Calculated properties

According to PBEsol+U, Ba<sub>2</sub>CuF<sub>6</sub> (space group Cmce, no. 64) has a net moment per formula unit of 1.00 μB.
According to HSEsol, MnFeNi<sub>4</sub>Ga<sub>2</sub> (space group P4/mmm, no. 123) has a net moment per formula unit of 9.08 μB.
At the DFT (r2SCAN) level, HfTe<sub>3</sub>O<sub>8</sub> (space group Ia-3, no. 206) shows a net moment per formula unit of 0.00 μB.
According to DFT (r2SCAN), CrFe<sub>2</sub>Al (space group P4/mmm, no. 123) (remark: other calculations of this phase find no net moment) has a net moment per formula unit of 1.10 μB.
At the DFT (r2SCAN) level, Na3Cd2SbO6 (space group C2/c) shows a net moment per formula unit of 0.00 μB.
According to DFT (r2SCAN), monoclinic Ho2PbTe4 (space group P2/m) (remark: 4f moments left out) has a net moment per formula unit of 0.00 μB.
According to DFT (r2SCAN), CuBSeS (space group Cc, no. 9) has a net moment per formula unit of 0.00 μB.
At the hybrid DFT (HSE06) level, Y<sub>3</sub>RhO<sub>7</sub> (space group C222<sub>1</sub>, no. 20) (remark: another spin order may be lower) shows a net moment per formula unit of 2.00 μB.
At the DFT (r2SCAN) level, ZnAl (space group R-3m, no. 166) shows a net moment per formula unit of 0.00 μB.
At the DFT (PBE) level, Ce3Al2Si4 (space group Amm2) shows a net moment per formula unit of 2.36 μB.
At the DFT (r2SCAN) level, Mo<sub>4</sub>Ni<sub>3</sub> (space group P6/mmm, no. 191) shows a net moment per formula unit of 1.5 μB.
According to DFT (r2SCAN), Ca<sub>2</sub>ZrGeN<sub>4</sub> (space group I-4, no. 82) has a net moment per formula unit of 0.00 μB.
At the DFT (r2SCAN) level, CaEu<sub>2</sub>O<sub>3</sub> (space group C2/c, no. 15) shows a net moment per formula unit of 14.00 μB.
At the DFT (r2SCAN) level, CrZrSe<sub>3</sub> (space group R-3, no. 148) shows a net moment per formula unit of 4.0 μB.
At the DFT (PBEsol) level, Mn<sub>2</sub>FeCoC<sub>4</sub> (space group I-4, no. 82) (remark: another spin order may be lower) shows a net moment per formula unit of 1.00 μB.
According to DFT (r2SCAN), KIr<sub>2</sub>SiB (space group I4mm, no. 107) has a net moment per formula unit of 0.00 μB.
According to DFT (PBEsol), BaEr<sub>2</sub>CoO<sub>5</sub> (space group Immm, no. 71) (remark: other calculations of this phase find no net moment) has a net moment per formula unit of 8.11 μB.
According to DFT (PBEsol), SrFe<sub>2</sub>Se<sub>4</sub> (space group I4/m, no. 87) (remark: other calculations of this phase find no net moment) has a net moment per formula unit of 1.03 μB.
According to r2SCAN+rVV10, Ga2SiS5 (space group Imm2) has a net moment per formula unit of 0.00 μB.
At the hybrid DFT (HSE06) level, Ra3SnO (space group P63/mmc) shows a net moment per formula unit of 0.00 μB.
According to r2SCAN+rVV10, K<sub>2</sub>BiPuS<sub>4</sub> (space group P2/m, no. 10) has a net moment per formula unit of 0.00 μB.
At the DFT (r2SCAN) level, FeCo3 (space group P4/mmm) shows a net moment per formula unit of 8.23 μB.
According to DFT (r2SCAN), ScPtZn<sub>2</sub> (space group Pmmn, no. 59) has a net moment per formula unit of 0.00 μB.
According to HSE06+D3, CdSbS2Cl (space group Pnma) has a net moment per formula unit of 0.00 μB.
According to DFT (r2SCAN), NdTc<sub>6</sub>Si<sub>2</sub> (space group I4/mmm, no. 139) (remark: 4f moments left out) has a net moment per formula unit of 0.00 μB.
At the r2SCAN+rVV10 level, Bi<sub>2</sub>IrO<sub>7</sub> (space group Imma, no. 74) shows a net moment per formula unit of 0.00 μB.
According to DFT (r2SCAN), Zr<sub>6</sub>P<sub>2</sub>O (space group C2/m, no. 12) has a net moment per formula unit of 0.00 μB.
At the DFT (r2SCAN) level, Sr6Bi3O (space group Fmm2) shows a net moment per formula unit of 0.00 μB.
According to hybrid DFT (HSE06), orthorhombic Ti2FeIr2PdZnGa (space group I212121, #24) (remark: another spin order may be lower) has a net moment per formula unit of 1.88 μB.
According to DFT (PBE), Sr<sub>2</sub>PbRuO<sub>6</sub> (space group P4/mmm, no. 123) (remark: another spin order may be lower) has a net moment per formula unit of 2.53 μB.
According to DFT (r2SCAN), Cu<sub>72</sub>PbSi<sub>23</sub> (space group P-6m2, no. 187) has a net moment per formula unit of 0.00 μB.
At the DFT (r2SCAN) level, Re2RuRh2 (space group R3m) shows a net moment per formula unit of 0.00 μB.